| Compound | Symmetry | System | Method | Remark | Result |
|---|---|---|---|---|---|
| magnesium silicon diphosphide | Pna2_1 | P antisite on the Si site, at the chemical potential limit most favorable to the defect | r2SCAN with HSE06 band edges | further charges may be stable | energy of formation for net charge +1 with the electron chemical potential at the VBM -0.24 eV; energy of formation for net charge 0 with the electron chemical potential at the VBM 1.58 eV; energy of formation for net charge -1 with the electron chemical potential at the VBM 3.34 eV |
| Bi4Se3S3 | Pmc21 | N on Se's site, site 2a at 0 0.05 0.71, in the growth that favours it most | r2SCAN+rVV10 with HSE06 band edges | further charges may be stable | energy of formation for net charge +3 with the electron chemical potential at the VBM 2.11 eV; energy of formation for net charge -1 with the electron chemical potential at the VBM 3.70 eV |
| Au2(SeO3)2(SeO4) | Cmc2_1 | Co-for-Au substitution, in equilibrium with the competing phases the host would decompose into | r2SCAN+rVV10 with HSE06 band edges | - | energy of formation for net charge +1 with the electron chemical potential at the VBM 0.24 eV; energy of formation for net charge 0 with the electron chemical potential at the VBM 0.97 eV; energy of formation for net charge -1 with the electron chemical potential at the VBM 3.33 eV |
| BiSnSbO6 | P-31c | vacant O site, at the chemical potential limit most favorable to the defect | r2SCAN with HSE06 band edges | further charges may be stable | energy of formation for net charge +2 with the electron chemical potential at the VBM -1.47 eV; energy of formation for net charge +1 with the electron chemical potential at the VBM 0.24 eV; energy of formation for net charge 0 with the electron chemical potential at the VBM 1.64 eV; energy of formation for net charge -1 with the electron chemical potential at the VBM 4.72 eV; energy of formation for net charge -2 with the electron chemical potential at the VBM 7.69 eV |
| tellurium pentoxide | P2_1 | F-for-O substitution, Wyckoff 2a, (x, y, z) = (0.12, 0.35, 0.49), μi fixed by the compound's decomposition products | r2SCAN with HSE06 band edges | - | energy of formation for net charge +1 with the electron chemical potential at the VBM -1.58 eV; energy of formation for net charge -1 with the electron chemical potential at the VBM 3.63 eV |
| CsSmSiS4 | P212121 | Sm vacancy, in the growth that favours it most | r2SCAN+rVV10 with HSE06 band edges | further charges may be stable | energy of formation for net charge +3 with the electron chemical potential at the VBM 1.24 eV; energy of formation for net charge +2 with the electron chemical potential at the VBM 1.17 eV; energy of formation for net charge +1 with the electron chemical potential at the VBM 1.42 eV; energy of formation for net charge 0 with the electron chemical potential at the VBM 2.56 eV; energy of formation for net charge -1 with the electron chemical potential at the VBM 3.51 eV; energy of formation for net charge -3 with the electron chemical potential at the VBM 7.85 eV |
| LuY3O6 | C2 | N-for-O substitution, 4c site (0.14, 0.38, 0.26), most favorable growth conditions for this defect | r2SCAN with HSE06 band edges | further charges may be stable | energy of formation for net charge +3 with the electron chemical potential at the VBM -2.08 eV; energy of formation for net charge +2 with the electron chemical potential at the VBM -0.99 eV; energy of formation for net charge 0 with the electron chemical potential at the VBM 2.17 eV; energy of formation for net charge -1 with the electron chemical potential at the VBM 4.59 eV |
| Sr3P4 | Fdd2 | C on P's site, site 16b at 0.08 0.5 1.0, in the growth that favours it most | r2SCAN+rVV10 with HSE06 band edges | - | energy of formation for net charge +1 with the electron chemical potential at the VBM 1.62 eV; energy of formation for net charge -1 with the electron chemical potential at the VBM 3.81 eV |
| CaSi2O5 | P-1 | La-for-Ca substitution, most favourable growth environment for this defect, position 2i, (x, y, z) = (0.11, 0.53, 0.21) | r2SCAN with HSE06 band edges | further charges may be stable | energy of formation for net charge +1 with the electron chemical potential at the VBM -3.54 eV |
| Li4UO5 | I4/m | O self-interstitial, at the chemical potential limit most favorable to the defect | r2SCAN with HSE06 band edges | - | energy of formation for net charge +1 with the electron chemical potential at the VBM 1.60 eV; energy of formation for net charge 0 with the electron chemical potential at the VBM 2.37 eV; energy of formation for net charge -1 with the electron chemical potential at the VBM 5.60 eV; energy of formation for net charge -2 with the electron chemical potential at the VBM 8.44 eV |
| magnesium diselenite | Pbcn | Pm-for-Mg substitution, at the chemical potential limit most favorable to the defect | r2SCAN with HSE06 band edges | further charges may be stable | energy of formation for net charge +1 with the electron chemical potential at the VBM -0.48 eV; energy of formation for net charge 0 with the electron chemical potential at the VBM 2.53 eV; energy of formation for net charge -1 with the electron chemical potential at the VBM 5.45 eV |
| zinc selenogallate | P-42m | Si-for-Ga substitution, at the chemical potential limit most favorable to the defect | r2SCAN with HSE06 band edges | - | energy of formation for net charge +1 with the electron chemical potential at the VBM -0.79 eV; energy of formation for net charge 0 with the electron chemical potential at the VBM 1.36 eV; energy of formation for net charge -1 with the electron chemical potential at the VBM 3.81 eV |
| HfS3 | P21/m | S vacancy, site 2e at 0.62 0.25 0.83, in the growth that favours it most | r2SCAN+rVV10 with HSE06 band edges | - | energy of formation for net charge 0 with the electron chemical potential at the VBM 0.25 eV |
| Ba2LaBiO6 | C2/m | K on Ba's site, in the growth that favours it most | r2SCAN with HSE06 band edges | further charges may be stable | energy of formation for net charge -1 with the electron chemical potential at the VBM 2.25 eV |
| orthorhombic silicon(IV) sulfide | - | vacant S site, at the chemical potential limit most favorable to the defect | r2SCAN+rVV10 with HSE06 band edges | further charges may be stable | energy of formation for net charge +2 with the electron chemical potential at the VBM 1.89 eV; energy of formation for net charge +1 with the electron chemical potential at the VBM 1.88 eV; energy of formation for net charge 0 with the electron chemical potential at the VBM 1.61 eV; energy of formation for net charge -1 with the electron chemical potential at the VBM 5.09 eV; energy of formation for net charge -2 with the electron chemical potential at the VBM 9.34 eV |
| Ba4Ti3O10 | Fmm2 | O self-interstitial, at the chemical potential limit most favorable to the defect | r2SCAN with HSE06 band edges | - | energy of formation for net charge -2 with the electron chemical potential at the VBM 6.48 eV |
| Sr3Te2S | I4/mmm | vacant Te site, at the chemical potential limit most favorable to the defect | r2SCAN+rVV10 with HSE06 band edges | further charges may be stable | energy of formation for net charge +2 with the electron chemical potential at the VBM -2.59 eV; energy of formation for net charge +1 with the electron chemical potential at the VBM -1.67 eV; energy of formation for net charge 0 with the electron chemical potential at the VBM 0.38 eV |
| KBaYSi2O7 | P21/c | Na on Ba's site, in the growth that favours it most | r2SCAN with HSE06 band edges | further charges may be stable | energy of formation for net charge 0 with the electron chemical potential at the VBM 1.60 eV; energy of formation for net charge -1 with the electron chemical potential at the VBM 2.84 eV |
| Rb5LiO2Te | P4/mmm | vacant O site, at the chemical potential limit most favorable to the defect | r2SCAN+rVV10 with HSE06 band edges | further charges may be stable | energy of formation for net charge +2 with the electron chemical potential at the VBM -0.71 eV; energy of formation for net charge +1 with the electron chemical potential at the VBM -0.62 eV; energy of formation for net charge 0 with the electron chemical potential at the VBM 0.72 eV |
| AgAl3As2Te2 | P-4m2 | F-for-Te substitution, at the chemical potential limit most favorable to the defect | r2SCAN+rVV10 with HSE06 band edges | - | energy of formation for net charge +1 with the electron chemical potential at the VBM 1.31 eV; energy of formation for net charge -1 with the electron chemical potential at the VBM 2.26 eV |
| BaZn3Sn4O12 | Im-3 | Dy on Ba's site, in the growth that favours it most | r2SCAN with HSE06 band edges | - | energy of formation for net charge +1 with the electron chemical potential at the VBM -2.73 eV; energy of formation for net charge 0 with the electron chemical potential at the VBM 0.22 eV |
| MgTe | F-43m | Pr on Mg's site, in the growth that favours it most | r2SCAN+rVV10 with HSE06 band edges | further charges may be stable | energy of formation for net charge +1 with the electron chemical potential at the VBM -0.65 eV; energy of formation for net charge 0 with the electron chemical potential at the VBM 1.84 eV; energy of formation for net charge -1 with the electron chemical potential at the VBM 5.44 eV; energy of formation for net charge -2 with the electron chemical potential at the VBM 9.27 eV |
| Sb8Se3S9 | P-1 | vacant S site, most favourable growth environment for this defect, position 2i, (x, y, z) = (0.48, 0.81, 0.21) | r2SCAN+rVV10 with HSE06 band edges | further charges may be stable | energy of formation for net charge +2 with the electron chemical potential at the VBM -0.88 eV; energy of formation for net charge +1 with the electron chemical potential at the VBM 0.23 eV; energy of formation for net charge 0 with the electron chemical potential at the VBM 1.09 eV |
| lithium metahafnate | C2/c | vacant Hf site, at the chemical potential limit most favorable to the defect | r2SCAN with HSE06 band edges | - | energy of formation for net charge -3 with the electron chemical potential at the VBM 11.08 eV; energy of formation for net charge -4 with the electron chemical potential at the VBM 13.40 eV |